Formula; Symmetry; Theory; Result
rhombohedral O2 Pa2 S1 Se2; R-3m; HSE06; "computed direct gap Eg^dir 1.23 eV; computed band gap including spin-orbit coupling 1.05 eV; computed smallest direct gap including spin–orbit coupling (SOC) 1.05 eV"
monoclinic Li2Sn(OH)6 (lithium hexahydroxostannate); P21/c; HSE06; "computed direct gap Eg^dir 5.92 eV; computed band gap including spin-orbit coupling 5.92 eV; computed smallest direct gap including spin–orbit coupling (SOC) 5.92 eV"
monoclinic As6 Pa2 Rb3 U1; C2/m; r²SCAN+rVV10; "computed direct gap Eg^dir 0.93 eV; computed band gap including spin-orbit coupling 0.76 eV"
tetragonal SrHCl (strontium hydride chloride); P4/nmm; HSE06; "computed direct gap Eg^dir 5.05 eV; computed band gap including spin-orbit coupling 5.05 eV"